DFT results

compound	symmetry	theory	shear modulus [GPa]	Young's modulus [GPa]	Poisson ratio	density [g/cm³]	hydrostatic bulk modulus [GPa]	universal anisotropy index
YAsTe	Pnma	r2SCAN+rVV10	41.5	103	0.24	6.39	63.9	0.43